First-principles data

formula & space group & functional & result \\
\hline
Ni2Au2In & Imma & r²SCAN & field gradient Vzz (Ni) -0.78 ×10²¹ V/m²; field gradient's asymmetry (Ni) 0.05; quadrupole coupling size (Ni) 3.05 MHz; highest NQR line (Ni) 1.52 MHz; field gradient Vzz (In) 11.0 ×10²¹ V/m²; field gradient's asymmetry (In) 0.82 \\
Co7Pd & Fm-3m & r²SCAN & field gradient Vzz (Pd) 0.00 ×10²¹ V/m² \\
Ca2CmSbO6 & Pc & r²SCAN & field gradient Vzz (Sb) -2.85 ×10²¹ V/m²; field gradient's asymmetry (Sb) 0.55; quadrupole coupling size (Sb) 37.4 MHz; highest NQR line (Sb) 10.7 MHz \\
RbAg2Br2Cl & P2_1/m & r2SCAN+rVV10 & field gradient Vzz (Cl) 7.26 ×10²¹ V/m²; field gradient's asymmetry (Cl) 0.76; quadrupole coupling size (Cl) 14.3 MHz; highest NQR line (Cl) 7.83 MHz \\
SrSc2(SeO3)4 & P-1 & r²SCAN & field gradient Vzz (Sr) -5.98 ×10²¹ V/m²; field gradient's asymmetry (Sr) 0.89; quadrupole coupling size (Sr) 44.1 MHz; highest NQR line (Sr) 6.86 MHz \\
PdP2 & Pa-3 & r²SCAN & field gradient Vzz (P) 2.10 ×10²¹ V/m²; field gradient's asymmetry (P) 0.00 \\
C6H9GdO9 & P2_1 & r2SCAN+rVV10 & field gradient Vzz (Gd) -4.44 ×10²¹ V/m²; field gradient's asymmetry (Gd) 0.58; quadrupole coupling size (Gd) 136 MHz; highest NQR line (Gd) 71.8 MHz \\
Ca3TeO6 & R-3 & r²SCAN & field gradient Vzz (Te) -1.31 ×10²¹ V/m²; field gradient's asymmetry (Te) 0.00; field gradient Vzz (O) 9.98 ×10²¹ V/m²; field gradient's asymmetry (O) 0.18; quadrupole coupling size (O) 6.18 MHz; highest NQR line (O) 1.84 MHz \\